{"compound": "Mo4Ag", "space_group": "I4/m", "method": "BEEF-vdW", "conventional cell volume [Å³]": 163.6, "number of formula units Z": 2}
{"compound": "CdHg3O4", "space_group": "Pm-3m", "method": "rMS-RPBEl", "conventional cell volume [Å³]": 116.5, "number of formula units Z": 1, "volume per atom [Å³]": 14.56}
{"compound": "LiCu2SbSe4", "space_group": "I-42m", "method": "SCAN+rVV10", "conventional cell volume [Å³]": 369.8, "number of formula units Z": 2}
{"compound": "SiP2O7", "space_group": "P63/m", "method": "DFT (LDA)", "conventional cell volume [Å³]": 223.2, "number of formula units Z": 2, "volume per atom [Å³]": 11.16}
{"compound": "C11H10N2O2S2", "space_group": "P-1", "method": "r2SCAN+rVV10", "conventional cell volume [Å³]": 538.9, "number of formula units Z": 2}
{"compound": "Pt2Se3Te", "space_group": "P21/m", "method": "r2SCAN+D3(BJ)", "conventional cell volume (12 atoms) [Å³]": 263.8, "volume per atom [Å³]": 21.98}
{"compound": "InBSb2", "space_group": "P3m1", "method": "SOGGA11", "conventional cell volume (Z = 2) [Å³]": 193.5, "volume per atom [Å³]": 24.19}
{"compound": "Nb4CoPtAl6", "space_group": "P-3m1", "method": "MACE-MPA-0 (machine-learned potential)", "conventional cell volume (12 atoms) [Å³]": 186.2}
{"compound": "Y3H2", "space_group": "P63/mmc", "method": "r2SCAN+rVV10", "conventional cell volume (10 atoms) [Å³]": 204.9}
{"compound": "Cs2AgInCl6 double perovskite", "space_group": "Fm-3m", "method": "PET-OMAD-S (machine-learned potential)", "conventional cell volume (40 atoms) [Å³]": 1119, "volume per atom [Å³]": 27.96}
{"compound": "PdTe2", "space_group": "P-3m1", "method": "TPSS", "conventional cell volume (3 atoms) [Å³]": 74.88}
{"compound": "Sc2GaN3", "space_group": "I4/mmm", "method": "WC", "conventional cell volume [Å³]": 129.5, "number of formula units Z": 2, "volume per atom [Å³]": 10.80}